First-principles data

r2SCAN meta-GGA predicts that gadolinium orthoaluminate (R$\bar{3}$c, rhombohedral) has an energy above hull of 10 meV/atom, a cohesive energy of 6.80 eV/atom and a density of 7.49 g/cm³. In the lab, GdAlO3 (perovskite, Pnma) shows a density of 7.4 g/cm³ (theoretical full density). r2SCAN+U predicts that Al$_{9}$CrO$_{18}$B$_{2}$ (P1, triclinic) has an energy above hull of 7 meV/atom and a density of 3.02 g/cm³. r2SCAN+rVV10 gives AuHgK$_{2}$Cl$_{6}$ (C2/m, monoclinic) an energy above hull of 42 meV/atom, a cohesive energy of 2.73 eV/atom, a density of 4.12 g/cm³ and a formation energy with spin-orbit coupling of -1.304 eV/atom. r2SCAN+rVV10 predicts that Ce$_{2}$GeAt$_{2}$ (P$\bar{3}$m1, trigonal) (remark: Five compounds that might be among its lowest competing phases went uncalculated, so the energy above the hull may be too low) has an energy above hull of 0.0 meV/atom.